| compound | symmetry | case | theory | formation energy with the Fermi level at midgap [eV] |
|---|---|---|---|---|
| Sr2CaBN3 | P4/mmm | Be on B's site, in the growth that favours it most | r²SCAN with HSE06 band edges | -0.03 |